DFT results

| Crystal | Space group | Theory | Shear modulus G [GPa] | Young's modulus [GPa] |
|---|---|---|---|---|
| triclinic Ca3 Ga3 N5 | P-1, No. 2 | DFT-LDA | 52 | 137 |